First-principles data

compound & space group & functional & result \\
\hline
YMgAl & P$\bar{6}$2m, #189 & r²SCAN & pressure coefficient of the highest-frequency mode 8.0 cm-1/GPa; Grüneisen parameter γ$_i$ of the highest-wavenumber mode 1.56; minimum of −∂ln ω$_i$/∂ln V over modes with ω$_i$ ≥ 50 cm-1 1.0; K$_0$ 60 GPa \\
YAu$_2$Al$_3$ & P6/mmm, #191 & r²SCAN & V$_{zz}$ at the Y nucleus 3.72 ×10²¹ V/m²; Y quadrupolar asymmetry parameter η$_Q$ 0.00; V$_{zz}$ at the Al nucleus -0.53 ×10²¹ V/m²; Al quadrupolar asymmetry parameter η$_Q$ 0.29; Al quadrupolar coupling magnitude 1.87 MHz; position of the highest-frequency peak in the aluminum NQR spectrum 0.553 MHz \\